{"formula": "cubic LaZnCu4", "sg": "F-43m, #216", "xc": "r2SCAN+SOC", "density of states within about 0.2 eV of the Fermi level [states/eV per atom]": 0.473}